DFT results

r²SCAN run on Tl3TmU3O12 (R-3m) finished: theoretical density = 9.03 g/cm³, decomposition energy (negative if stable) = 49 meV atom⁻¹